Calculated properties

* MgVO$_3$ in R3c, rhombohedral: DFT-r2SCAN cell volume (hexagonal axes) 294.9 Å³, number of atoms in the cell 30
* Ta3Hg in Pm-3n: DFT-PBEsol unit-cell volume (8 atoms) 143.3 Å³
* Zr2Al3 in Fdd2: DFT-r2SCAN volume of the conventional unit cell (40 atoms) 744.6 Å³
* Ni$_2$MnO$_4$ in Imma, orthorhombic: DFT-r2SCAN volume of the unit cell 275.0 Å³, number of formula units Z 4
* CdMnO$_2$ in R$\bar{3}$m, rhombohedral: r2SCAN+U cell volume (hexagonal axes) 144.1 Å³, number of formula units Z 3
* ScAg$_5$ in F$\bar{4}$3m, cubic: PET-MAD-S 1.6 (machine-learned potential) cell volume V 450.7 Å³, number of formula units Z 4
* Zr$_2$Nb$_3$C$_2$N$_3$ in I4mm, tetragonal: DFT-PBE unit cell volume 231.9 Å³, number of atoms in the cell 20
* Ga$_3$Al$_2$As$_5$ in R3m, rhombohedral: MACE-MPA-0+D3(BJ) (machine-learned potential) volume of the unit cell (hexagonal axes, 30 atoms) 684.4 Å³
* Ag$_2$HgSe$_4$ in I4$_1$/a, tetragonal: DFT-PBEsol volume of the conventional unit cell 624.7 Å³, number of atoms in the cell 28
* Lu$_5$Ru$_4$In in P4/mmm, tetragonal: r2SCAN+SOC conventional cell volume (10 atoms) 194.9 Å³
* MgCdSTe in Amm2: MS-B86bl unit cell volume 195.8 Å³, number of formula units Z 2, volume per atom 24.48 Å³
* SrZn4O5 in C2/m: DFT-PBEsol unit cell volume 227.2 Å³, number of atoms in the cell 20, volume per atom 11.36 Å³
* Ca$_2$TiVO$_6$ in P4/mmm, tetragonal: DFT (LDA) cell volume 107.0 Å³, number of atoms in the cell 10, volume per atom 10.70 Å³
* Ta3Nb2N5 in Amm2: DFT-r2SCAN volume of the unit cell (20 atoms) 216.2 Å³
* cobalt orthotellurate (Co$_3$TeO$_6$) in R3, rhombohedral: DFT-r2SCAN volume of the unit cell (hexagonal axes) 319.8 Å³, number of atoms in the cell 30
* GeV2O6 in P-1: r2SCAN+U cell volume V (Z = 1) 93.06 Å³